| Compound | Space group | Method | Result |
|---|---|---|---|
| NaLiNb2O6 | R3 | PBE | unit cell volume (hexagonal axes) 352.8 Å³; number of atoms in the cell 30 |
| BaZn2Si2O7 | Cmcm, No. 63 | r2SCAN | unit cell volume 674.9 Å³; number of atoms in the cell 48 |
| Yb2CdS4 thiospinel | - | BLYP | unit cell volume 1483 Å³; number of formula units Z 8; volume per atom 26.48 Å³ |
| Nb5Ge3B | P63/mcm, No. 193 | r2SCAN | unit cell volume 276.5 Å³; number of formula units Z 2 |
| LaAuSi | P63/mmc | r2SCAN | unit cell volume (Z = 2) 140.4 Å³; volume per atom 23.40 Å³ |
| InGaO3 | Cmc21 | r2SCAN+D3(BJ) | unit cell volume (20 atoms) 246.8 Å³ |
| PtSBr2 | P21/m | r2SCAN+rVV10 | unit cell volume (8 atoms) 198.4 Å³ |
| MgTe | F-43m, No. 216 | HSE06 | unit cell volume 269.5 Å³; number of formula units Z 4 |
| WZr3C4 | Amm2, No. 38 | r2SCAN+SOC | unit cell volume 246.9 Å³; number of atoms in the cell 16; volume per atom 15.43 Å³ |
| Ba2IrZnSe6 | Fm-3m, No. 225 | WC | unit cell volume 999.5 Å³; number of atoms in the cell 40; volume per atom 24.99 Å³ |
| RhSi3P3 | Cm | r2SCAN | unit cell volume 233.5 Å³; number of atoms in the cell 14; volume per atom 16.68 Å³ |
| BiGaO3 | R3c | MACE-MPA-0 (machine-learned potential) | unit cell volume (hexagonal axes) 379.1 Å³; number of formula units Z 6; volume per atom 12.64 Å³ |
| Sr3In2P4 | C2/c | r2SCAN+rVV10 | unit cell volume 969.1 Å³; number of formula units Z 4 |
| TaInSe2 | P-6m2, No. 187 | PBE | unit cell volume 99.89 Å³; number of formula units Z 1; volume per atom 24.97 Å³ |
| Sr2Pt4Si | I-4, No. 82 | r2SCAN | unit cell volume (14 atoms) 325.9 Å³; volume per atom 23.28 Å³ |
| zinc blende HgSe | - | PBEsol | unit cell volume (Z = 4) 230.7 Å³ |
| InGaP2 | P3m1, No. 156 | LDA | unit cell volume (12 atoms) 266.3 Å³; volume per atom 22.19 Å³ |
| HfTi3O8 | P-4m2 | MACE-MPA-0 (machine-learned potential) | unit cell volume 126.9 Å³; number of formula units Z 1 |
| Rb2K2CdBi2 | R-3m, No. 166 | PET-OMat-S (machine-learned potential) | unit cell volume (hexagonal axes, Z = 3) 1074 Å³ |
| LuNi2B2C | I4/mmm, No. 139 | PBEsol, at 300 K with vibrations, on the crystal relaxed again in that | unit cell volume (12 atoms) 124.4 Å³; volume per atom 10.37 Å³ |
| NdCo2Ga4 | Cmcm, No. 63 | PBE | unit cell volume (Z = 4) 479.1 Å³ |
| NiAu8In5 | Amm2, No. 38 | r2SCAN | unit cell volume (Z = 2) 527.1 Å³; volume per atom 18.83 Å³ |
| SmScO3 | R-3c, No. 167 | r2SCAN | unit cell volume (hexagonal axes) 382.2 Å³; number of atoms in the cell 30 |
| HfTiSnSe2S4 | Cm, No. 8 | rev-vdW-DF2 | unit cell volume (18 atoms) 408.7 Å³; volume per atom 22.71 Å³ |